{"formula": "AlGeP", "sg": "R3m", "xc": "PBEsol", "aggregate shear-wave velocity V_S [km s⁻¹]": 3.692, "Debye temperature Θ_D from the average sound velocity [K]": 440.8}
{"formula": "Cd3As2O8", "sg": "P-1", "xc": "PBEsol", "aggregate shear-wave velocity V_S [km s⁻¹]": 1.823, "Debye temperature Θ_D from the average sound velocity [K]": 251.5}
{"formula": "Br4Cl2PbRbSb", "sg": "C2", "xc": "PET-MAD-S 1.6 (machine-learned potential)", "aggregate shear-wave velocity V_S [km s⁻¹]": 0.919, "Debye temperature Θ_D from the average sound velocity [K]": 90.88}
{"formula": "Cu2O3Pb", "sg": "Pmmn", "xc": "PBEsol", "aggregate shear-wave velocity V_S [km s⁻¹]": 1.663, "Debye temperature Θ_D from the average sound velocity [K]": 230.8}
{"formula": "Ag4BiNi4", "sg": "I4/mmm", "xc": "PBEsol", "aggregate shear-wave velocity V_S [km s⁻¹]": 1.881, "Debye temperature Θ_D from the average sound velocity [K]": 256.4}
{"formula": "ordered Cd0.25Hg0.25Zn0.5S0.75Se0.25", "sg": "Cm", "xc": "Stillinger-Weber (force field)", "aggregate shear-wave velocity V_S [km s⁻¹]": 2.366, "Debye temperature Θ_D from the average sound velocity [K]": 276.4}
{"formula": "AgAuBr2CuI2", "sg": "Aem2", "xc": "PET-OMat-S (machine-learned potential)", "aggregate shear-wave velocity V_S [km s⁻¹]": 0.887, "Debye temperature Θ_D from the average sound velocity [K]": 93.33}
{"formula": "Co3NiRh2", "sg": "P3m1", "xc": "PBEsol", "aggregate shear-wave velocity V_S [km s⁻¹]": 3.338, "Debye temperature Θ_D from the average sound velocity [K]": 489.1}
{"formula": "CoFeNi4Pt2", "sg": "C222", "xc": "EAM (force field)", "aggregate shear-wave velocity V_S [km s⁻¹]": 2.136, "Debye temperature Θ_D from the average sound velocity [K]": 316.4}
{"formula": "Fe5Co2Ni", "sg": "P42/mmc", "xc": "MEAM (force field)", "aggregate shear-wave velocity V_S [km s⁻¹]": 2.943, "Debye temperature Θ_D from the average sound velocity [K]": 434.6}